* BaAu₂Cu₃ in P6/mmm: r2SCAN meta-GGA unit-cell volume 114.7 Å³, number of formula units Z 1, volume per atom 19.11 Å³
* LiPdAl₂ in Fm3̄m: PET-OMat-S (machine-learned potential) unit-cell volume (Z = 4) 227.3 Å³
* ZrVSn in I4/mmm: r2SCAN meta-GGA unit-cell volume (12 atoms) 242.8 Å³, volume per atom 20.23 Å³
* zircon-type YAsO4 in I41/amd: r2SCAN meta-GGA unit-cell volume 315.8 Å³, number of formula units Z 4, volume per atom 13.16 Å³
* Ti₂Ir₄BeZn in R3̄m: r2SCAN meta-GGA unit-cell volume (hexagonal axes) 324.2 Å³, number of atoms in the cell 24
* Pt₃Pd₃Ag₃In₂Si in Cmm2: PET-OMat-S (machine-learned potential) unit-cell volume 402.4 Å³, number of atoms in the cell 24, volume per atom 16.77 Å³
* SrAgGa in Imm2: DFT (PBEsol) unit-cell volume 281.5 Å³, number of atoms in the cell 12
* ordered In₀.₆Al₀.₄P in Imm2: GFN1-xTB (tight binding) unit-cell volume (20 atoms) 485.0 Å³
* MgZnS2 in Pmc21: DFT (PBEsol) unit-cell volume 166.6 Å³, number of atoms in the cell 8, volume per atom 20.82 Å³
* PbZrCl2 in P-6m2: optB86b-vdW unit-cell volume 104.3 Å³, number of formula units Z 1
* Sc₂Te in I4/mmm: r2SCAN meta-GGA unit-cell volume (Z = 4) 271.8 Å³
* Zr₄Ta₄Se₃S in I4mm: HSE06+D3(BJ) unit-cell volume 440.5 Å³, number of formula units Z 2
* YCuSe2 in C2/m: r2SCAN meta-GGA unit-cell volume 370.9 Å³, number of atoms in the cell 16
* ZrCoCuSi₂ in F222: DFT (PBEsol) unit-cell volume (20 atoms) 271.1 Å³
* BaCdO2 in P4/mmm: HISS unit-cell volume 68.51 Å³, number of formula units Z 1
* CdI2-type hafnium diselenide: DFT-LDA unit-cell volume (3 atoms) 69.87 Å³, volume per atom 23.29 Å³